Simulation summary

r²SCAN gives Sr3LaWN5 in P21/c a volume of 18.2 Å³ per atom.
r2SCAN+rVV10 predicts that HgGaAlTe4 in I-4 has an electron effective mass of 0.30 electron masses.
r²SCAN predicts that monoclinic calcium iron silicide Ca2FeSi2 in C2/m has a formation energy of -0.40 eV per atom.
r2SCAN+rVV10 gives monoclinic Bi3AsSe2 in C2/c a states at the Fermi level per eV per atom of its element (Bi 6s) of 0.011, a states at the Fermi level per eV per atom of its element (Bi 6p) of 0.75, a states at the Fermi level per eV per atom of its element (As 4s) of 0.096, a states at the Fermi level per eV per atom of its element (As 4p) of 0.13 and a states at the Fermi level per eV per atom of its element (Se 4p) of 0.14.
HSE predicts that tetragonal ordered Sc0.5Ga0.5N in P4/nmm (remark: doubtful: it includes the strain energy of another functional's geometry) has a formation energy of -1.09 eV per atom.
r2SCAN+rVV10 gives cubic lead tin telluride Pb3SnTe4 in Pm-3m a shear modulus of 28.4 GPa, a Young's modulus of 70.3 GPa, a Poisson ratio of 0.24, a density of 7.72 g/cm³, a hydrostatic bulk modulus of 45.1 GPa and a universal anisotropy index of 2.5.
r²SCAN gives the O 1s core level of tetragonal K3NpO2F5 in I41/a (reference: IrO2, in space group 136) an initial state part of the shift of -2.11 eV.
r2SCAN+rVV10 predicts that monoclinic barium tin telluride Ba2SnTe3 in C2/c has an elastic constant (C11) of 69.1 GPa, an elastic constant (C12) of 7.4 GPa, an elastic constant (C13) of 25.4 GPa, an elastic constant (C22) of 70.8 GPa, an elastic constant (C23) of 6.5 GPa and an elastic constant (C33) of 66.7 GPa.
r2SCAN+rVV10 predicts that monoclinic Cu2SiTe3 in Cc has a shear modulus of 29 GPa and a Young's modulus of 75 GPa.
r2SCAN+SOC predicts that monoclinic RbCe2SbS8 in Cm has a valence spin splitting of 33 meV and a conduction spin splitting of 2 meV.
r2SCAN+rVV10 gives monoclinic C8H2Cu2N12O in C2/c a magnetisation of 0.074 T.
r²SCAN gives hexagonal YPd2In intermetallic in P63/mmc a unscreened plasma energy of free electrons of 5.26 eV, a least unscreened plasma energy over polarisations of 4.33 eV, a lowest plasmon of 11.69 eV, a plasmonic quality −ε1/ε2 at 633 nm of 0.76, a sunlight absorbed by an opaque piece of 37 % and a daylight through a 10 nm film of 50 %.
GFN1-xTB (tight binding) predicts that orthorhombic Ge5Si4C in Imm2 (at 5 GPa) has a density of states within about 0.2 eV of the Fermi level of 0.084 states/eV per atom.
HSE06+SOC gives electrons in the conduction band of tetragonal Mg3BN3 in P4/mmm a Seebeck coefficient at 900 K (doping 1e+18 per cm³) of -501 μV/K, a Seebeck coefficient at 900 K (doping 1e+19 per cm³) of -308 μV/K and a Seebeck coefficient at 900 K (doping 1e+20 per cm³) of -136 μV/K.
AM05 predicts that cubic yttrium tin antimonide Y3SnSb4 in Pm-3m has a density of states within about 0.4 eV of the Fermi level of 0.343 states/eV per atom.
HSE gives a Ga vacancy in monoclinic strontium gallium oxide Sr5Ga6O14 in P21/c (Wyckoff 4e, x = 0.39, y = 0.06, z = 0.21) a transition level above valence band (+3/+2) of 0.55 eV, a transition level below conduction band (+3/+2) of 4.21 eV, a transition level above valence band (+2/+1) of 0.72 eV, a transition level below conduction band (+2/+1) of 4.04 eV, a transition level above valence band (+1/-1) of 1.67 eV and a transition level below conduction band (+1/-1) of 3.10 eV.